First-principles data

formula, space group, theory, remark, result
ordered W0.875Mo0.125, "R-3m, #166", r2SCAN, -, highest lattice vibrational frequency 254 1/cm; ⟨ωph⟩ 168 1/cm; Debye temperature ΘD based on the mean phonon frequency ⟨ω⟩ 323 K; widest phononic band gap 0 1/cm; zero-point energy (ZPE) 31.3 meV/atom; gravimetric heat capacity at constant volume (298 K) 0.136 kJ/(kg K)
PtGaO4 (platinum gallium oxide), "I4_1md, #109", r2SCAN, "may be too low, without LO-TO splitting", highest lattice vibrational frequency 754 1/cm
Ba2HfVO6, I4/mmm, r2SCAN+U, -, highest lattice vibrational frequency 784 1/cm; ⟨ωph⟩ 301 1/cm; Debye temperature ΘD based on the mean phonon frequency ⟨ω⟩ 577 K; widest phononic band gap 91 1/cm; zero-point energy (ZPE) 55.9 meV/atom; gravimetric heat capacity at constant volume (298 K) 0.341 kJ/(kg K)
Ca2MnGaS5, Cmc21, r2SCAN, "may be too low, without LO-TO splitting", highest lattice vibrational frequency 409 1/cm
Pt2Si (diplatinum silicide), "I4/mmm, #139", r2SCAN, -, highest lattice vibrational frequency 437 1/cm; ⟨ωph⟩ 190 1/cm; Debye temperature ΘD based on the mean phonon frequency ⟨ω⟩ 365 K; widest phononic band gap 117 1/cm; zero-point energy (ZPE) 35.4 meV/atom; gravimetric heat capacity at constant volume (298 K) 0.164 kJ/(kg K)
ZnMn4O8 (zinc manganese oxide), "R-3m, #166", r2SCAN+U, "may be too low, without LO-TO splitting", highest lattice vibrational frequency 640 1/cm
Bi12NiO20 (bismuth nickel oxide), "C2, #5", r2SCAN+U, "may be too low, without LO-TO splitting", highest lattice vibrational frequency 633 1/cm
Ba2YScS5 (barium yttrium scandium sulfide), "Cmc2_1, #36", r2SCAN+rVV10, -, highest lattice vibrational frequency 409 1/cm; frequency of the highest longitudinal optical (LO) mode at the Γ point 409 1/cm; ⟨ωph⟩ 182 1/cm; Debye temperature ΘD based on the mean phonon frequency ⟨ω⟩ 349 K; widest phononic band gap 0 1/cm; zero-point energy (ZPE) 33.8 meV/atom
ThOTe, P4/nmm, r2SCAN+rVV10, -, highest lattice vibrational frequency 532 1/cm; frequency of the highest longitudinal optical (LO) mode at the Γ point 531 1/cm; ⟨ωph⟩ 190 1/cm; Debye temperature ΘD based on the mean phonon frequency ⟨ω⟩ 365 K; widest phononic band gap 75 1/cm; zero-point energy (ZPE) 35.4 meV/atom
NaCaLaH6, P3, r2SCAN, -, highest lattice vibrational frequency 1179 1/cm; frequency of the highest longitudinal optical (LO) mode at the Γ point 1167 1/cm; ⟨ωph⟩ 609 1/cm; Debye temperature ΘD based on the mean phonon frequency ⟨ω⟩ 1169 K; widest phononic band gap 313 1/cm; zero-point energy (ZPE) 113.3 meV/atom
C24H20BRb (rubidium tetraphenylborate), "I-42m, #121", r2SCAN+rVV10, -, highest lattice vibrational frequency 3168 1/cm; ⟨ωph⟩ 1171 1/cm; Debye temperature ΘD based on the mean phonon frequency ⟨ω⟩ 2246 K; widest phononic band gap 1520 1/cm; zero-point energy (ZPE) 217.7 meV/atom; gravimetric heat capacity at constant volume (298 K) 0.956 kJ/(kg K)
Ba2CePtO6 (barium cerium platinum oxide), "Fm-3m, #225", r2SCAN, -, highest lattice vibrational frequency 724 1/cm; ⟨ωph⟩ 284 1/cm; Debye temperature ΘD based on the mean phonon frequency ⟨ω⟩ 545 K; widest phononic band gap 155 1/cm; zero-point energy (ZPE) 52.8 meV/atom; gravimetric heat capacity at constant volume (298 K) 0.293 kJ/(kg K)